{"compound": "Ba3CdTa2O9(0001) surface", "space_group": "No. 164", "method": "r2SCAN", "γ_surf [J m⁻²]": 1.17}
{"compound": "NbNiB(001) surface", "space_group": "No. 63", "system": "outermost layer NbNiB, subsurface NbNiB", "method": "r2SCAN", "γ_surf [J m⁻²]": 3.12}
{"compound": "cryolite-type Na3AlH6(10-1) surface", "system": "outermost layer H, subsurface H", "method": "r2SCAN", "γ_surf [J m⁻²]": 0.52}
{"compound": "Ag3Sn2Si3P6", "space_group": "I-43m", "system": "(100) surface", "method": "r2SCAN", "remark": "may be polar", "γ_surf [J m⁻²]": 0.94}
{"compound": "Ba5Sr4Mg", "space_group": "P4/mmm", "system": "(110) surface, 12.3 Å film", "method": "PBEsol", "γ_surf [J m⁻²]": 0.38}
{"compound": "Cd30SnSe16S16(11-1) surface", "space_group": "No. 8", "method": "r2SCAN+rVV10", "γ_surf [J m⁻²]": 0.53}
{"compound": "BiGaO3(010) surface", "space_group": "No. 62", "method": "r2SCAN", "remark": "may be polar", "γ_surf [J m⁻²]": 1.10}
{"compound": "CdGa2SiN4(103) surface", "space_group": "No. 121", "method": "r2SCAN", "γ_surf [J m⁻²]": 2.30}
{"compound": "Li2Te2O5(100) surface", "space_group": "No. 4", "method": "r2SCAN", "γ_surf [J m⁻²]": 0.30}
{"compound": "NaO2(110) surface", "space_group": "No. 205", "system": "7.7 Å film", "method": "r2SCAN", "remark": "doubtful: the cells may be in different spin or electronic states, so their differences needn't come from the stated change", "γ_surf [J m⁻²]": -0.01}
{"compound": "Ru2CoNiGe4(010) surface", "space_group": "No. 8", "system": "5.6 Å film", "method": "vdW-DF-cx", "remark": "doubtful: it includes the strain energy of another functional's geometry", "γ_surf [J m⁻²]": 1.86}
{"compound": "Ti4Ru(10-10) surface", "space_group": "No. 166", "system": "8.9 Å film", "method": "HSE06", "remark": "doubtful: it includes the strain energy of another functional's geometry", "γ_surf [J m⁻²]": 2.51}